With DFT (LDA), we obtain for a (061)-oriented Hf2CuGe4 surface in Cmcm a surface energy σ of 1.6 J m⁻².

With DFT-HSE06, we obtain for (H3O)2HfF6 in C2/c a calculated VBM–CBM gap of 9.6 eV.

With r²SCAN with HSE06 band edges, we obtain for the CdZnTe2(110)/TaSi2 interface (remark: this method failed a lab check: a barrier's change between two contacts on one III–V crystal; this method failed a lab check: a barrier's change between two nitrides or other such compounds on Si or Ge) a p-type Schottky barrier of 1.11 eV.

With DFT-HSE06, we obtain for Sr4NpN5 in I4 a calculated VBM–CBM gap of 2.3 eV.

With r²SCAN shifted to the HSE06 gap, we obtain for Y4MgS7 in Cm a n(589 nm) at 28° from c of 2.57, an index of refraction at 13° to the a-axis for a wavelength of 589 nm of 2.62 and a refractive index for 589 nm light polarised parallel to the b-axis of 2.67.

Calculations on Co2AuSn in P4/mmm (+2% (100) biaxial strain) with DFT-PBEsol yield a lattice parameter c of 3.591 Å, a crystal density of 12.56 g cm⁻³, a mean nearest-neighbour distance of 2.658 Å, a min. Au–1NN distance of 2.658 Å, a longest Au–neighbour distance in the first coordination sphere of 2.826 Å and a strain along the (100) plane normal of -1.824 %.

With DFT-r2SCAN, we obtain for a self-trapped hole in Sr6ZrO8 in Fm-3m an E_trap of 0.62 eV, a level energy relative to the VBM (E − E_VBM) of 1.67 eV and a lattice distortion energy of 1.05 eV.

With DFT-r2SCAN, we obtain for a (101)-oriented HfAl2Ge surface in I4/mmm (outermost layer a half layer of Ge, subsurface Al) a Ge surface-atom displacement along the outward normal, referenced to the slab center of -0.25 Å.

Calculations on AuIrS2 in R-3m (ε_[0001] = -2%, uniaxial) with DFT-r2SCAN yield a strain energy per atom of 6.429 meV atom⁻¹ and a longitudinal stress in uniaxial tension (+) or compression (−) of -5.342 GPa.

Calculations on Hg3ZnTe4 in Pm (-1.2% uniaxial strain along [100]) with AM05 yield a calculated VBM–CBM gap of 0.0 eV.

With LAK, we obtain for ordered Cd0.5Hg0.5Se0.5Te0.5 in Pmm2 (+3% (010) biaxial strain) a strain energy per atom of 11.84 meV atom⁻¹ and a mean in-plane stress (negative in compression) of 1.762 GPa.

Calculations on MnPtPaO6 in C2/c with r²SCAN shifted to the HSE06 gap yield a long-wavelength refractive index of 2.58, a high-frequency dielectric constant of 6.68, an index of refraction n for 589 nm light of 2.98, a birefringence in the long-wavelength limit of 0.138, a Δn(589 nm) of 0.352 and a photon energy at which the direct absorption coefficient reaches 1 μm⁻¹ of 2.26 eV.

With r²SCAN+rVV10 with HSE06 band edges, we obtain for a W antisite on the Mo site (W_{Mo}) in ordered W0.5Mo0.5S2 in P-3m1 (growth conditions most conducive to defect formation) a midgap formation energy of 0.03 eV.

Calculations on SnS2 in I-42d with r²SCAN+rVV10 yield an average Sn Bader charge of 1.58 e and an average S Bader charge of -0.79 e.

With r²SCAN+rVV10, we obtain for Li4NpO5 in I4/m a highest magnetic moment on any atom of 0.97 Bohr magnetons, a Js of 0.00 T and a ferromagnetic stabilization energy relative to the lowest competing magnetic order of -4 meV per magnetic atom.

With r²SCAN+U, we obtain for CaGa2VO6 in C2/c a n(Ga 4s) per atom summed over filled states of 0.5, a gallium 4s band centre (filled states only, valence band top at zero) of -7.14 eV, a n(Ga 4p) per atom summed over filled states of 0.7, a gallium 4p band centre (filled states only, valence band top at zero) of -5.00 eV, a n(V 3d) per atom summed over filled states of 3.0 and a vanadium 3d band centre (filled states only, valence band top at zero) of -3.75 eV.